DFT results

Task: estimate the HSE06 result for La3SnS6 (Cmc2_1).
Answer: calculated E_g 0.0 eV

Task: estimate the r2SCAN with HSE06 band edges result for Cl at the O position (Cl(O)) in KNb3O8 (Cmcm) (8f site, fractional coordinates 0, 0.43, 0.56) (remark: further charges may be stable).
Answer: zero-phonon line for hole capture in charge state 0 3.58 eV, reorganisation energy λ for hole capture by a centre of charge 0 0.74 eV, average phonon energy ⟨ħω⟩ for hole trapping at a defect of charge 0 88 meV, lower-bound estimate of the Huang–Rhys parameter S for hole trapping in charge state 0 8.4, classical hole capture barrier from the configuration coordinate diagram (initial charge 0) 2.73 eV and luminescence band maximum for radiative capture of a hole by the defect with charge 0 2.84 eV

Q: What does r2SCAN+rVV10 give for Cs3ScNp2Te6 (C2/m)?
A: The magnitude of m_s(Np) with SOC is 3.70 Bohr magnetons and the net spin moment with SOC is 7.75 μB per formula unit.

Task: estimate the r2SCAN + SOC result for Au2SnS3 (Cmc21).
Answer: 900 K conductivity-to-relaxation-time ratio (undoped) 0.0020 ×10¹⁸ per Ω m s

Q: What does r2SCAN give for K2LiMnP2 (Ibam)?
A: The net spin moment is 0.7 μB/atom.

Task: estimate the r2SCAN+rVV10 result for (H3O)ReO4 (P-1).
Answer: hull distance 0.0 meV atom⁻¹, E_coh 4.63 eV per atom, volumetric mass density 4.47 g cm⁻³ and formation energy with SOC -1.373 eV per atom

Q: What does r2SCAN give for the (110) surface of Y2AuZn (Fm-3m) (5.0 Å film)?
A: The work function Φ is 3.5 eV.

Task: estimate the r2SCAN result for Fr2BaP2O6 (R-3m).
Answer: m_e* (∥ ab) 0.51 m0 and electron m* (∥ c) 0.46 m0

Q: What does r2SCAN give for Ca4AuAl (P2_1/m)?
A: The volume-normalized absorption cross section of a small nanosphere in water (400–700 nm) is 43 μm²/μm³ and the volume-normalized absorption cross section of a small nanosphere in water (700–1350 nm) is 6.0 μm²/μm³.

Q: What does HSE06 give for a Mg monovacancy (V(Mg)) in AgMg2AlTe4 (I-42m) (remark: further charges may be stable)?
A: The ε(2-/1-) − E_v is 0.89 eV and the E_c − ε(2-/1-) is 1.78 eV.

Q: What does r2SCAN give for MgHf6In (P4/mmm) (remark: metallic, and in good metals electrons carry most of the heat)?
A: The Pugh ratio (K/G) is 1.68, the speed of sound (longitudinal) is 3.93 km s⁻¹, the v_t is 2.27 km s⁻¹, the average speed of sound is 2.52 km s⁻¹, the T_Debye is 269 K and the lower limit of lattice thermal conductivity is 0.61 W/m·K.

Task: estimate the r2SCAN+rVV10 result for LiBiSnCl6 (P-31c).
Answer: m_h* (ab plane) 0.78 m0 and hole effective mass along [001] 0.93 m0

Task: estimate the r2SCAN result for Ni3Pt4Zn (I4/mmm).
Answer: elastic constant C11 312 GPa, elastic constant C12 176 GPa, elastic constant C13 183 GPa, elastic constant C33 267 GPa, elastic constant C44 113 GPa and elastic constant C66 122 GPa

Q: What does GLLB-SC give for 10H-SiC (P3m1)?
A: The directional harmonic mean hole mass ⟨1/m_h*⟩⁻¹ is 0.623 m0.
When SiC (α, hexagonal, P63mc) is measured, the hole mass is 1 m_e.

Task: estimate the r2SCAN+rVV10 with HSE06 band edges result for interstitial Li (Li(i)) in AgAuCl4 (C2/c) (host decomposition products as atomic reservoirs) (remark: further charges may be stable).
Answer: defect formation energy at the valence band maximum (q = +1) -0.40 eV and defect formation energy at the valence band maximum (q = -1) 2.79 eV

Task: estimate the HSE06 result for BaZrN2O8 (P-3m1).
Answer: min. optical phonon freq. at Γ (imag. as negative) -140.9 cm-1